Simulation summary

According to DFT-PBEsol, Ti3Hf3Al2C4 in P-3m1, #164 has a unit cell volume of 165.5 Å³ and a number of formula units Z of 1. According to WC, LaB2C6 in P6/mmm, #191 has a conventional cell volume (9 atoms) of 107.6 Å³. According to hybrid DFT (HSE06), Zn2Fe3MoO8 in Cm, #8 has a volume of the unit cell (Z = 2) of 305.8 Å³ and a volume per atom of 10.92 Å³. At the PET-OMat-S (machine-learned potential) level, La2AsN in P4/mmm, #123 shows a unit cell volume of 98.67 Å³ and a number of atoms in the cell of 4.